First-principles data

RbNa2Au3Bi2 (R-3m) was studied in r2SCAN+rVV10, where its volume of the unit cell (hexagonal axes, Z = 3) equals 659.0 Å³. FeSn2 (iron distannide) (I4/mcm) was studied in PBEsol (remark: not the ground state), where its unit cell volume equals 217.1 Å³ and its number of atoms in the cell equals 12. Cd5SSe3Te (R3m) was studied in r2SCAN, where its volume of the conventional unit cell (hexagonal axes) equals 704.0 Å³ and its number of atoms in the cell equals 30. Within MACE-MPA-0 (machine-learned potential), MgZn2HgSSe3 (Pm) is found to have a unit cell volume of 202.4 Å³ and a number of formula units Z of 1.